First-principles data

| Crystal | Space group | Method | Remark | Result |
|---|---|---|---|---|
| Pt2Mg | Fd-3m, cubic | SCAN+rVV10 | - | unit-cell volume (Z = 8) 393.1 Å³; volume per atom 16.38 Å³ |
| SnMg2SiAs4 | I-4, tetragonal | DFT-HSE06 | - | unit cell volume 406.4 Å³; number of formula units Z 2; volume per atom 25.40 Å³ |
| Bi2Sc6PS3 | C2/m, monoclinic | PET-OMAD-S (machine-learned potential) | - | unit cell volume (24 atoms) 483.2 Å³ |
| Nb3HfS8 | I-42m, tetragonal | PET-OMat-S (machine-learned potential) | - | volume of the unit cell 468.6 Å³; number of atoms in the cell 24 |
| In2Ir4SrGe4 | I-42m, tetragonal | DFT-HSE06 | - | volume of the conventional unit cell 420.0 Å³; number of formula units Z 2; volume per atom 19.09 Å³ |
| Pd2Au3Sb2Si3 | P2/m | RPBE | - | volume of the conventional unit cell (Z = 1) 195.5 Å³ |
| InScO3 | I4/mcm, tetragonal | DFT (LDA) | - | unit cell volume (Z = 4) 245.9 Å³ |
| Ti2TaSn | Cmcm | MACE-MPA-0 (machine-learned potential) | - | volume of the conventional unit cell (16 atoms) 287.1 Å³ |
| Pb2W | P6_222, hexagonal | EAM (force field) | doubtful: it relaxed to a cell whose proportions differ from the given one's by over 8% | unit-cell volume (9 atoms) 233.5 Å³ |
| Al3RhLa3Ge2 | P-62m, hexagonal | DFT-r2SCAN | - | unit-cell volume 203.1 Å³; number of atoms in the cell 9; volume per atom 22.57 Å³ |
| beryllium molybdate (BeMoO4) | F-43m, cubic | DFT-HSE06 | - | volume of the conventional unit cell 467.5 Å³; number of formula units Z 4 |
| CoMnGe | Cmcm, orthorhombic | PET-OMat-S (machine-learned potential) | - | unit-cell volume 147.7 Å³; number of atoms in the cell 12 |
| lithium iodide (LiI) | P4/nmm, tetragonal | r²SCAN+D4 | - | volume of the conventional unit cell (4 atoms) 127.4 Å³; volume per atom 31.84 Å³ |
| Cu2BeGeTe4 | I-4 | DFT-r2SCAN | - | unit cell volume (16 atoms) 409.8 Å³ |
| SrGa2S2Se2 | Cccm | r²SCAN+D4 | - | volume of the unit cell 702.8 Å³; number of atoms in the cell 28 |
| TiRuHf2O8 | Cmmm, orthorhombic | DFT-PBEsol | - | cell volume 274.3 Å³; number of atoms in the cell 24 |
| Zn4Ge4TeSe3 | P3m1, trigonal | DFT-PBEsol | - | volume of the unit cell 237.1 Å³; number of formula units Z 1 |
| wurtzite-stannite copper cadmium germanium sulfide | - | vdW-DF2 | - | unit cell volume 358.6 Å³; number of atoms in the cell 16; volume per atom 22.41 Å³ |
| ordered PbSe0.25S0.75 | Pm-3m, cubic | DFT-PBEsol | - | unit cell volume 210.5 Å³; number of atoms in the cell 8 |
| Pd6K7Se12I | R3m, rhombohedral | DFT-r2SCAN | - | unit cell volume (hexagonal axes, 78 atoms) 2201 Å³ |
| Zn2AgCu2Ca | P-3m1, trigonal | SevenNet-l3i5 (machine-learned potential) | - | volume of the conventional unit cell (6 atoms) 106.1 Å³ |
| Sn4Ca3Ba2 | P2_1/c, monoclinic | DFT-r2SCAN | - | unit cell volume 627.7 Å³; number of atoms in the cell 18 |
| AlGaN2 | Pca21 | DFT-PBE | - | unit-cell volume 179.0 Å³; number of formula units Z 4; volume per atom 11.19 Å³ |
| FePb2H6 | Fm-3m, cubic | DFT-PBEsol | - | unit cell volume 384.6 Å³; number of atoms in the cell 36 |
| Cu4PtSr | P-6m2, hexagonal | DFT-PBEsol | - | unit-cell volume (Z = 1) 95.59 Å³ |
| WBa3N3 | P6_3/m, hexagonal | DFT-r2SCAN | - | conventional cell volume (Z = 2) 344.0 Å³ |
| spinel-type potassium tetracyanocadmate | - | rVV10 | - | unit cell volume 2097 Å³; number of atoms in the cell 88 |
| Au2Ag6Pt19Ni6Co2Hf | P-3m1, trigonal | DFT-r2SCAN | - | conventional cell volume (Z = 1) 540.4 Å³; volume per atom 15.01 Å³ |
| Mo2TiCN2 | P-3m1, trigonal | DFT-PBEsol | - | unit cell volume (6 atoms) 58.63 Å³; volume per atom 9.771 Å³ |
| Au3MnTi4 | P4/mmm, tetragonal | DFT-PBEsol | - | cell volume (8 atoms) 123.7 Å³ |
| ZnAl2O4 spinel | Fd-3m | r²SCAN0 | - | conventional cell volume (56 atoms) 517.4 Å³; volume per atom 9.240 Å³ |
| AgRh2La2 | P2/m, monoclinic | DFT-PBEsol | - | cell volume V (5 atoms) 113.8 Å³ |